Calculated properties

With PBEsol, we obtain for ScRu2GeP (I4mm) (constrained to the LaRu2GeP lattice) a density of states within about 0.2 eV of the Fermi energy of 0.427 states/eV per atom.